First-principles data

Q: What does RPBE give for a (100)-oriented surface of spinel ZnCr<sub>2</sub>O<sub>4</sub>?
A: The DFT (RPBE) adsorption energy for O* is 0.52 eV, the DFT-RPBE CO adsorption energy is -0.49 eV and the RPBE adsorption energy of O relative to that of CO is 1.01 eV.

Q: What does RPBE give for the (100) surface of BiPdSe (P213)?
A: The DFT (RPBE) adsorption energy for O* is 1.80 eV, the DFT-RPBE CO adsorption energy is -0.39 eV and the RPBE adsorption energy of O relative to that of CO is 2.185 eV.